First-principles data

[DFT-HSE06] NiFeCl5 (C2/c): max abs(m) in Fe atomic spheres = 3.93 μ_B, max abs(m) in Ni atomic spheres = 1.67 μ_B, max abs(m) in Cl atomic spheres = 0.11 μ_B
[DFT-HSE06] YBr (R-3m): max abs(m) in Y atomic spheres = 0.15 μ_B
[DFT-HSE06] Ti2Se (Pnnm): max abs(m) in Ti atomic spheres = 0.61 μ_B
[DFT-HSE06] Cs3Cr2Cl7 (I4/mmm): max abs(m) in Cr atomic spheres = 3.51 μ_B
[DFT-HSE06] YCu6O8Br (Fm-3m): max abs(m) in Cu atomic spheres = 0.72 μ_B
[DFT-HSE06] SrFe2(SeO3)4 (P2/m): max abs(m) in Fe atomic spheres = 4.07 μ_B
[DFT-HSE06] KTlCoCl4 (P21/m): max abs(m) in Co atomic spheres = 2.58 μ_B
[DFT-HSE06] La3MnO6 (Cmc2_1): max abs(m) in Mn atomic spheres = 3.15 μ_B
[DFT-HSE06] Ti2TaO6 (P42nm): max abs(m) in Ti atomic spheres = 0.67 μ_B
[DFT-HSE06] KAgRu2O8 (C2/m): max abs(m) in Ru atomic spheres = 0.38 μ_B, max abs(m) in O atomic spheres = 0.14 μ_B
[DFT-HSE06] C4H12Br4CuN2 (C2/c): max abs(m) in Cu atomic spheres = 0.61 μ_B
[DFT-HSE06] CuNiAlF6 (P-31c): max abs(m) in Ni atomic spheres = 1.76 μ_B
[DFT-HSE06] Fe2CrO5 (Cmcm): max abs(m) in Fe atomic spheres = 3.94 μ_B, max abs(m) in Cr atomic spheres = 1.64 μ_B, max abs(m) in O atomic spheres = 0.19 μ_B
[DFT-HSE06] Cu2F3 (C2/c): max abs(m) in Cu atomic spheres = 0.43 μ_B
[DFT-HSE06] UGeMoO6 (P42nm): max abs(m) in Mo atomic spheres = 1.67 μ_B, max abs(m) in U atomic spheres = 0.99 μ_B
[DFT-HSE06] CeMn3Cr4O12 (Im-3): max abs(m) in Mn atomic spheres = 3.41 μ_B, max abs(m) in Cr atomic spheres = 2.44 μ_B, max abs(m) in Ce atomic spheres = 0.94 μ_B